DFT results

CuBe₂AlO₄ in P-3m1, #164, temperature: 300 by Boltzmann equation in r2SCAN+U → average lattice thermal conductivity at 300 K (r2SCAN+U) 87.0 W m⁻¹ K⁻¹, r2SCAN+U BTE phonon thermal conductivity κ_ph in the direction of poorest heat conduction at 300 K 55.22 W m⁻¹ K⁻¹, r2SCAN+U Boltzmann-transport phonon thermal conductivity anisotropy factor (highest/lowest direction) at T = 300 K 1.86, mean fractional linewidth ⟨Γ/ω⟩ at T = 300 K from the r2SCAN+U phonon Boltzmann equation 0.58 %, relative contribution of phonon coherences to the lattice thermal conductivity at 300 K (BTE, r2SCAN+U) 0.34 %